Simulation summary

Compound	Symmetry	System	Theory	Remark	Result	experiment
PdTe6V2	C2/m	-	r2SCAN+rVV10	-	energy above hull 70 meV/atom; cohesive energy 3.67 eV/atom; states at Fermi level 0.63 per eV per atom; unenhanced Sommerfeld coefficient 13.41 mJ/(mol K²); density 6.92 g/cm³; formation energy with spin-orbit coupling -0.412 eV/atom	-
MnO6SrW	P312	-	PET-OMat, harmonic, at constant volume, on a structure that the potential relaxed and DFT didn't	-	harmonic heat capacity at 298 K by a learned potential 169.2 J/(mol K)	-
MgRuPtSn	Pmmm	-	DFT (r2SCAN)	-	energy above hull 86 meV/atom; cohesive energy 4.70 eV/atom; states at Fermi level 0.31 per eV per atom; unenhanced Sommerfeld coefficient 2.96 mJ/(mol K²); density 11.38 g/cm³; formation energy with spin-orbit coupling -0.441 eV/atom	-
AgLaZn	Imm2	-	DFT (r2SCAN)	-	energy above hull 0.0 meV/atom; cohesive energy 3.11 eV/atom; states at Fermi level 0.60 per eV per atom; unenhanced Sommerfeld coefficient 4.26 mJ/(mol K²); density 7.42 g/cm³	-
HfNbZr3	P-1	-	DFT (r2SCAN)	-	energy above hull 99 meV/atom; cohesive energy 5.89 eV/atom; states at Fermi level 1.17 per eV per atom; unenhanced Sommerfeld coefficient 13.80 mJ/(mol K²); density 8.23 g/cm³; formation energy with spin-orbit coupling 0.079 eV/atom	-
K3O7Pu2	I4/mmm	-	DFT (r2SCAN)	-	energy above hull 49 meV/atom; cohesive energy 4.97 eV/atom; states at Fermi level 0.23 per eV per atom; unenhanced Sommerfeld coefficient 6.6 mJ/(mol K²); density 6.02 g/cm³; formation energy with spin-orbit coupling -2.635 eV/atom	-
FeIr2Pt	P2/m	-	DFT (r2SCAN)	-	energy above hull 51 meV/atom; cohesive energy 6.28 eV/atom; states at Fermi level 0.73 per eV per atom; unenhanced Sommerfeld coefficient 6.88 mJ/(mol K²); density 18.73 g/cm³; formation energy with spin-orbit coupling -0.127 eV/atom	-
glassy In–Ge–S (10 at.% In, 5 at.% Ge and 85 at.% S)	-	-	r2SCAN+rVV10	a learned potential made the glass	vibrational entropy at 300 K 3.96 k_B per atom; zero-point energy 40.9 meV/atom	-
Pd4Ni3Ga	I4/mmm	-	PBEsol+DMFT	-	electronic heat capacity coefficient γ 92.24 mJ/(mol K²)	-
Ga2NiP3	Cm	-	PBEsol+DMFT	-	electronic heat capacity coefficient γ 8.664 mJ/(mol K²)	-
Ca4MnO5	I4/m	-	a learned potential, harmonic, at constant volume, without any electrons' part, on a structure that the potential relaxed and DFT didn't	-	harmonic heat capacity at 298 K by a learned potential 208 J/(mol K)	-
CaCuLaPd	F-43m	-	DFT (PBEsol)	-	lowest optical phonon at the zone centre (negative if imaginary) 58.75 cm⁻¹; mean linear thermal expansion coefficient at 300 K 14.77 10⁻⁶/K; mean Grüneisen parameter at 300 K 1.524; heat capacity at constant pressure at 300 K 101.20 J/(mol K); entropy at 298.15 K 186.16 J/(mol K)	-
glassy silicon boron oxide (B/(Si+B) = 0.09)	-	-	r2SCAN+rVV10	a learned potential made the glass; the cells have voids	vibrational entropy at 300 K 1.66 k_B per atom; zero-point energy 107 meV/atom	-
SeTeV	P2/m	-	PBEsol+DMFT	-	electronic heat capacity coefficient γ 15.363 mJ/(mol K²)	-
Lu4HfGe2O12	C2/m	-	r2SCAN, harmonic	-	ratio of the lowest phonon gap's upper edge to its lower (1 if there is no gap) by r2SCAN 1; zero-point energy by r2SCAN 67.8 meV per atom; vibrational entropy at 298 K by r2SCAN 353 J/(mol K)	-
O3SrTi	P2_1/m	-	DFT (r2SCAN)	-	vibrational entropy (50 K) 8.0 J/(mol K); vibrational entropy (100 K) 29.0 J/(mol K); vibrational entropy (200 K) 71.0 J/(mol K); vibrational entropy (298 K) 106.0 J/(mol K); vibrational entropy (600 K) 181.0 J/(mol K); vibrational entropy (1000 K) 242.0 J/(mol K)	O3SrTi (Pm-3m): standard entropy = 108.37 J/(mol K) (298 K)
glassy aluminum niobium oxide (Nb/(Al+Nb) = 0.44)	-	-	r2SCAN+rVV10	a learned potential made the glass	vibrational entropy at 300 K 1.94 k_B per atom; zero-point energy 81.7 meV/atom	-
PtRhTaV	Pmmm	-	DFT (r2SCAN)	-	energy above hull 10 meV/atom; cohesive energy 6.55 eV/atom; states at Fermi level 0.56 per eV per atom; unenhanced Sommerfeld coefficient 5.28 mJ/(mol K²); density 14.72 g/cm³; formation energy with spin-orbit coupling -0.612 eV/atom	-
Ag12Ca	I4/mmm	-	DFT (r2SCAN)	-	energy above hull 28 meV/atom; cohesive energy 2.86 eV/atom; states at Fermi level 0.31 per eV per atom; unenhanced Sommerfeld coefficient 9.4 mJ/(mol K²); density 8.96 g/cm³	-
Tc5Si3	I4/mcm	-	DFT (r2SCAN)	-	vibrational entropy (50 K) 13.6 J/(mol K); vibrational entropy (100 K) 60.0 J/(mol K); vibrational entropy (200 K) 148.8 J/(mol K); vibrational entropy (298 K) 216.0 J/(mol K); vibrational entropy (600 K) 346.4 J/(mol K); vibrational entropy (1000 K) 446.4 J/(mol K)	-
La10O3Si8	P6/mmm	-	DFT (r2SCAN)	-	energy above hull 8 meV/atom; cohesive energy 5.54 eV/atom; states at Fermi level 0.50 per eV per atom; unenhanced Sommerfeld coefficient 24.6 mJ/(mol K²); density 5.65 g/cm³	-
AlB2Mn2 MAB phase	Cmmm	[001] axis strained uniaxially by +2%	PBEsol+DMFT	-	electronic heat capacity coefficient γ 24.995 mJ/(mol K²)	-
Hf2Ru	P4/mmm	-	PBEsol+DMFT	-	electronic heat capacity coefficient γ 5.457 mJ/(mol K²)	-
PdAgSb6	C2/m	-	r2SCAN+rVV10	-	energy above hull 85 meV/atom; cohesive energy 3.10 eV/atom; states at Fermi level 0.44 per eV per atom; unenhanced Sommerfeld coefficient 8.32 mJ/(mol K²); density 7.06 g/cm³; formation energy with spin-orbit coupling -0.045 eV/atom	-